Calculated properties

Formula & Symmetry & System & Functional & Remark & Result \\
\hline
RbBiMnI6 & P312 & - & r2SCAN+U+rVV10 & - & average volume per atom 44.4 Å^3/atom \\
Ag2ZnIn2S5 & Cm & Ag vacancy, site 2a at 0.21 0 0.21 & r2SCAN with HSE06 band edges & - & transition level ε(0/-) measured from the VBM 0.11 eV; transition level ε(0/-) measured down from the CBM 1.13 eV \\
InBi2 & C2/m & - & r2SCAN+rVV10 & - & modulus of rigidity 10 GPa; Young's modulus 27 GPa \\
HfNb4Mo5 & P4/mmm & - & r2SCAN meta-GGA & - & imaginary part of the dielectric constant due to interband transitions at 0.5 eV 96; imaginary part of the dielectric constant due to interband transitions at 0.75 eV 44; imaginary part of the dielectric constant due to interband transitions at 1 eV 33; imaginary part of the dielectric constant due to interband transitions at 1.25 eV 29; imaginary part of the dielectric constant due to interband transitions at 1.5 eV 22; imaginary part of the dielectric constant due to interband transitions at 2 eV 19 \\
Sr4As2Se & Fd-3m & - & r2SCAN+rVV10 & - & abs(CQ) for As 49.5 MHz; max. NQR freq. (As) 24.7 MHz; electric field gradient (EFG) Vzz at selenium nuclei 0.00 ×10²¹ V/m² \\
B5N4P & I-4 & - & DFT (PBEsol) & - & softest optical mode frequency at q = 0 (negative if unstable) 496.1 cm⁻¹ \\
Pd4PtAg & Fddd & - & r2SCAN+SOC & - & Pt orbital moment for magnetization along the c axis 0.157 μ_B \\
Ba5Cu2In & I4/mcm & - & r2SCAN meta-GGA & - & average volume per atom 40.1 Å^3/atom \\
NiGeF6 & R-3 & at 600 kelvin & r2SCAN+U & - & lattice thermal conductivity along the a axis within a single 100 nm grain 3.2 W/(m K); lattice thermal conductivity along the b axis within a single 100 nm grain 3.2 W/(m K); lattice thermal conductivity along the c axis within a single 100 nm grain 4.3 W/(m K) \\
NiAu & - & (001) film, thickness ≈ 14 Å, Pd substituted for the outermost Au & optB86b-vdW & - & density of electronic states g(E) within roughly 0.2 eV on either side of the Fermi level 1.072 states/eV per atom; near-EF spin polarization -58.56 %; highest spin moment of any atom 0.717 μ_B \\
SrAu2InAl & I-4m2 & - & r2SCAN meta-GGA & - & average volume per atom 23.2 Å^3/atom \\
MgNb4O10 & P1 & - & HSE06 hybrid DFT & - & computed band-gap energy 1.26 eV \\
InSiSe3 & P-31m & - & r2SCAN+rVV10 and r2SCAN & - & average LO phonon energy 23 meV \\
Sr3Y2UP6 & C2/m & - & r2SCAN+rVV10 & - & CBM effective mass 9.70 m_0 \\
face-centered cubic Al (111) on a wolframite-type InNbO4 (110) substrate & - & - & r2SCAN+rVV10 with HSE06 band edges & this method failed a lab check: a barrier's change between two metals on one substrate & Schottky barrier Φn 0.486 eV; Schottky barrier Φp 4.38 eV \\
CoPd & P3m1 & Zn substituting for Co (site 1 of 6), 5.56% Zn & r2SCAN meta-GGA & - & lattice constant a 2.668 Å; cell length c 25.57 Å; doped-site bond distance d_avg, averaged over the 12 nearest neighbours 2.620 Å; change in average atomic volume 0.561 % \\
Sc3P2Se & P-3m1 & - & r2SCAN meta-GGA & - & volume-normalized absorption cross section of a small nanosphere in water (400–700 nm) 11 μm²/μm³; volume-normalized absorption cross section of a small nanosphere in water (700–1350 nm) 12 μm²/μm³ \\
CdAgRhH6 & F-43m & - & HSE06+BSE & - & first bright exciton energy EX 3.634 eV; index of refraction at 589 nm (excitons included) 2.695 \\
Rb2TlBr3 & Immm & - & DFT (PBEsol) & doubtful & CBM effective mass 0.69 m_0 \\
AgCd2InS4 & Cm & - & r2SCAN+rVV10 & - & volumetric mass density 4.85 g/cm^3; energy relative to the most stable decomposition products 27 meV/atom; cohesion energy 3.24 eV per atom \\
KB3CN2(100) surface & Amm2 & - & r2SCAN meta-GGA & - & WF 1.59 eV \\
Cs2Cu3InF12 & C2/m & - & HSE06 hybrid DFT & - & computed band-gap energy 0.00 eV \\
ScZr2Al2 & P4/mbm & - & r2SCAN meta-GGA & - & spontaneous magnetization 0.069 T; spin polarization of the density of states at the Fermi level 11 % \\
double perovskite LiLa2NbO6 & - & - & r2SCAN meta-GGA & - & CBM effective mass 2.80 m_0 \\
Ta2VRu & P4/mmm & - & r2SCAN meta-GGA & - & ħω_p (intraband, unscreened) 5.15 eV; unscreened plasma energy (minimum over polarisation directions) 4.35 eV; position of the lowest plasmon resonance 16.08 eV; fraction of incident sunlight absorbed by an opaque specimen 39 %; light transmittance τv of a 10 nm layer 21 %; energy width ΔE of the hyperbolic window 0.00 eV \\
sodium gallate & Pna21 & - & r2SCAN meta-GGA & - & elastic stiffness C11 119 GPa; elastic stiffness C12 86.8 GPa; elastic stiffness C13 38.9 GPa; elastic stiffness C22 140 GPa; elastic stiffness C23 71.9 GPa; elastic stiffness C33 119 GPa \\
D022 ZrAl3 & I4/mmm & - & DFT (PBEsol) & - & softest optical mode frequency at q = 0 (negative if unstable) 135.6 cm⁻¹ \\
rocksalt indium monoselenide & - & - & GAM & - & density of electronic states g(E) within roughly 0.4 eV on either side of the Fermi level 0.518 states/eV per atom \\
Zr2VN2(110) surface & C2/m & slab thickness = 8.2 Å & BEEF-vdW & - & density of electronic states g(E) within roughly 0.2 eV on either side of the Fermi level 0.647 states/eV per atom \\
Cd2ZnS2Te & Imm2 & - & sX-LDA & - & computed band-gap energy 0.99 eV \\
TiWSi & Pnma & (001) surface, 8.0 Å film & HSE06 hybrid DFT & - & WF 4.54 eV \\
NaBaCdBi & P4/nmm & - & PET-OMat-S (machine-learned potential) & without LO-TO splitting & highest optical phonon frequency at Γ 122 cm⁻¹ \\